First-principles data

1. Zn5Se4S (I-4): r2SCAN+rVV10 theoretical density 5.15 g cm⁻³, decomposition energy (negative if stable) 3 meV atom⁻¹, cohesive energy per atom 3.08 eV atom⁻¹